Calculated properties

Compound, Space group, Method, Remark, Result
Ca2Fe2Ge2N, "C2/m, no. 12", PBEsol+DMFT, -, electronic heat capacity coefficient 9.961 mJ/(mol K²)
CuAl with Pt on 5 of 10 Cu sites and Sb on 2 of 10 Al sites, -, DFT (r2SCAN), it fails the test of stability, (V_compound − V_elements)/V_elements -2.94 %; formation enthalpy -0.5569 eV/atom; decomposition energy (compound minus competing phases) 0.1439 eV/atom
Hg3ZrS2Cl6, P21/c, r2SCAN+rVV10, -, heat capacity at 50 K and constant volume 124 J/(mol K); heat capacity at 100 K and constant volume 198 J/(mol K); heat capacity at 200 K and constant volume 260 J/(mol K); heat capacity at 298 K and constant volume 280 J/(mol K); heat capacity at 600 K and constant volume 294 J/(mol K); heat capacity at 1000 K and constant volume 298 J/(mol K)
ScAg3Al2, P63/mmc, DFT (r2SCAN), -, energy above hull (E_hull) 64 meV/atom; atomization energy per atom 3.51 eV/atom; density of states at the Fermi energy 0.36 per eV per atom; bare Sommerfeld coefficient 5.10 mJ/(mol K²); density ρ 6.67 g/cm^3
BaAg2Te2, "I4/mmm, no. 139", DFT (r2SCAN), -, 298.15 K entropy 267.25 J/(mol K)
La4GeAsSe2, P2/m, r2SCAN+rVV10, -, energy above hull (E_hull) 2 meV/atom; atomization energy per atom 5.59 eV/atom; density of states at the Fermi energy 0.27 per eV per atom; bare Sommerfeld coefficient 5.12 mJ/(mol K²); density ρ 6.11 g/cm^3
Nb2CrMn, "Fm-3m, no. 225", DFT (r2SCAN), -, frequency of the lowest Γ-point optical mode (negative values denote imaginary frequencies) 236.9 cm-1; orientation-averaged linear thermal expansion coefficient α_L(300 K) 5.957 10⁻⁶/K; Grüneisen constant γ at 300 K 1.502; heat capacity C_p at 300 K 93.80 J/(mol K); 298.15 K entropy 106.24 J/(mol K)
CaZrGeO5, "P-1, no. 2", DFT (r2SCAN), -, entropy of lattice vibrations at 50 K 9.6 J/(mol K); entropy of lattice vibrations at 100 K 38.4 J/(mol K); entropy of lattice vibrations at 200 K 102.4 J/(mol K); entropy of lattice vibrations at 298 K 156.8 J/(mol K); entropy of lattice vibrations at 600 K 276.0 J/(mol K); entropy of lattice vibrations at 1000 K 372.8 J/(mol K)